We ran DFT (r2SCAN) on Ti4Ni3 (space group R-3) and found that its mean Bader charge (Ti) is 1.05 e and its mean Bader charge (Ni) is -1.40 e.
We ran DFT (r2SCAN) on Zr2BeP (space group P21/m) and found that its mean Bader charge (Zr) is 1.22 e, its mean Bader charge (Be) is -0.01 e and its mean Bader charge (P) is -2.43 e.
We ran DFT (r2SCAN) on NbVCAs (space group P-3m1) and found that its mean Bader charge (Nb) is 1.48 e, its mean Bader charge (V) is 1.35 e, its mean Bader charge (C) is -1.81 e and its mean Bader charge (As) is -1.02 e.
When triclinic C19H10AuClF4NPS (space group P-1) is calculated with r2SCAN+rVV10, the mean Bader charge (N) is -1.24 e, the mean Bader charge (H) is 0.07 e, the mean Bader charge (Au) is 0.08 e, the mean Bader charge (C) is 0.07 e, the mean Bader charge (P) is 2.09 e and the mean Bader charge (S) is 0.32 e.
We ran r2SCAN+U+rVV10 on Ti3PoCl7 (space group P3m1) and found that its mean Bader charge (Ti) is 1.78 e, its mean Bader charge (Po) is -0.58 e and its mean Bader charge (Cl) is -0.68 e.
When tetragonal SrBaSeF2 (space group P4mm) is calculated with r2SCAN+rVV10, the mean Bader charge (Ba) is 1.56 e, the mean Bader charge (Sr) is 1.63 e, the mean Bader charge (Se) is -1.46 e and the mean Bader charge (F) is -0.87 e.
When cubic Ba-Mg-Cu compound BaMg3Cu (space group Pm-3m) is calculated with DFT (r2SCAN), the mean Bader charge (Ba) is 0.90 e, the mean Bader charge (Mg) is 1.03 e and the mean Bader charge (Cu) is -3.99 e.
We ran DFT (r2SCAN) on orthorhombic Ti8CrGe2 (titanium chromium germanide) (space group Immm) and found that its mean Bader charge (Ti) is 0.73 e, its mean Bader charge (Cr) is -1.84 e and its mean Bader charge (Ge) is -1.99 e.
When CsAgNpBr5 (space group C2/c) is calculated with r2SCAN+U, the mean Bader charge (Cs) is 0.87 e, the mean Bader charge (Ag) is 0.51 e, the mean Bader charge (Np) is 2.00 e and the mean Bader charge (Br) is -0.68 e.
When GdMgCuAs2 (space group P3m1) is calculated with DFT (r2SCAN), the mean Bader charge (Gd) is 1.70 e, the mean Bader charge (Mg) is 1.62 e, the mean Bader charge (Cu) is 0.09 e and the mean Bader charge (As) is -1.71 e.
We ran DFT (r2SCAN) on tetragonal Ga-Al-Sn compound Ga6AlSn (space group P4/mmm) and found that its mean Bader charge (Ga) is -0.12 e, its mean Bader charge (Al) is 0.65 e and its mean Bader charge (Sn) is 0.09 e.
When Ca2AuGa7 (space group P-4m2) is calculated with DFT (r2SCAN), the mean Bader charge (Ca) is 1.41 e, the mean Bader charge (Au) is -1.07 e and the mean Bader charge (Ga) is -0.25 e.
When orthorhombic Tb-Ni-In compound Tb5Ni2In4 (space group Pbam) is calculated with DFT (r2SCAN), the mean Bader charge (Tb) is 1.33 e, the mean Bader charge (Ni) is -1.28 e and the mean Bader charge (In) is -1.02 e.
When KAc(SO4)2 (space group P-1) is calculated with DFT (r2SCAN), the mean Bader charge (K) is 0.90 e, the mean Bader charge (Ac) is 2.48 e, the mean Bader charge (S) is 4.08 e and the mean Bader charge (O) is -1.44 e.
We ran DFT (r2SCAN) on orthorhombic AgCrZrS4 (silver chromium zirconium sulfide) (space group Imma) and found that its mean Bader charge (Ag) is 0.49 e, its mean Bader charge (Cr) is 1.42 e, its mean Bader charge (Zr) is 2.22 e and its mean Bader charge (S) is -1.03 e.
When orthorhombic VBa2S3F2 (space group Pnma) is calculated with DFT (r2SCAN), the mean Bader charge (Ba) is 1.63 e, the mean Bader charge (V) is 1.59 e, the mean Bader charge (S) is -1.04 e and the mean Bader charge (F) is -0.86 e.
We ran DFT (r2SCAN) on tetragonal Hf-Pt-Cu compound HfPt4Cu3 (space group I4/mmm) and found that its mean Bader charge (Hf) is 1.95 e, its mean Bader charge (Pt) is -0.71 e and its mean Bader charge (Cu) is 0.29 e.
When cubic Ba2BiScO6 (barium bismuth scandium oxide) (space group Fm-3m) is calculated with DFT (r2SCAN), the mean Bader charge (Ba) is 1.59 e, the mean Bader charge (Bi) is 2.61 e, the mean Bader charge (Sc) is 2.10 e and the mean Bader charge (O) is -1.32 e.
We ran DFT (r2SCAN) on BaPt2Zn (space group R-3m) and found that its mean Bader charge (Ba) is 1.32 e, its mean Bader charge (Pt) is -0.86 e and its mean Bader charge (Zn) is 0.40 e.
When orthorhombic AuSc4SbO (space group Cmcm) is calculated with DFT (r2SCAN), the mean Bader charge (Sc) is 1.55 e, the mean Bader charge (Au) is -2.69 e, the mean Bader charge (Sb) is -1.99 e and the mean Bader charge (O) is -1.52 e.
When cubic Rb2LiGdF6 (rubidium lithium gadolinium fluoride) (space group Fm-3m) is calculated with DFT (r2SCAN), the mean Bader charge (Rb) is 0.90 e, the mean Bader charge (Li) is 0.93 e, the mean Bader charge (Gd) is 2.27 e and the mean Bader charge (F) is -0.83 e.
We ran DFT (r2SCAN) on Rb2HfF6 (space group P-3m1) and found that its mean Bader charge (Rb) is 0.92 e, its mean Bader charge (Hf) is 2.88 e and its mean Bader charge (F) is -0.79 e.
We ran DFT (r2SCAN) on cubic Cr-Pt compound Cr3Pt (space group Pm-3n) and found that its mean Bader charge (Cr) is 0.62 e and its mean Bader charge (Pt) is -1.87 e.
When SrLa2Zn (space group P4/mmm) is calculated with DFT (r2SCAN), the mean Bader charge (Sr) is 0.95 e, the mean Bader charge (La) is 0.28 e and the mean Bader charge (Zn) is -1.51 e.
We ran DFT (r2SCAN) on hexagonal Zr6RuTe2 (zirconium ruthenium telluride) (space group P-62m) and found that its mean Bader charge (Zr) is 0.97 e, its mean Bader charge (Ru) is -2.45 e and its mean Bader charge (Te) is -1.69 e.
When Ni12Al3As (space group P4/mmm) is calculated with DFT (r2SCAN), the mean Bader charge (Ni) is -0.50 e, the mean Bader charge (Al) is 2.05 e and the mean Bader charge (As) is -0.16 e.
We ran DFT (r2SCAN) on Sc2Hf2Rh3 (space group R-3m) and found that its mean Bader charge (Sc) is 1.50 e, its mean Bader charge (Hf) is 1.58 e and its mean Bader charge (Rh) is -2.06 e.
We ran r2SCAN+rVV10 on monoclinic Cs2CeSnS4 (cesium cerium tin sulfide) (space group P2/m) and found that its mean Bader charge (Cs) is 0.79 e, its mean Bader charge (Ce) is 1.95 e, its mean Bader charge (Sn) is 1.12 e and its mean Bader charge (S) is -1.16 e.
We ran r2SCAN+rVV10 on monoclinic C11H12O3 (space group C2) and found that its mean Bader charge (C) is 0.26 e, its mean Bader charge (H) is 0.06 e and its mean Bader charge (O) is -1.18 e.
When tetragonal CoRuO4 (cobalt ruthenium oxide) (space group I41md) is calculated with r2SCAN+U, the mean Bader charge (Co) is 1.58 e, the mean Bader charge (Ru) is 2.06 e and the mean Bader charge (O) is -0.91 e.
When hexagonal La4BaSi3O13 (space group P63) is calculated with DFT (r2SCAN), the mean Bader charge (Ba) is 1.61 e, the mean Bader charge (La) is 2.23 e, the mean Bader charge (Si) is 3.29 e and the mean Bader charge (O) is -1.57 e.
When orthorhombic Yb-Cu-Sn compound Yb3Cu6Sn5 (space group Immm) is calculated with DFT (r2SCAN), the mean Bader charge (Yb) is 1.39 e, the mean Bader charge (Cu) is -0.34 e and the mean Bader charge (Sn) is -0.43 e.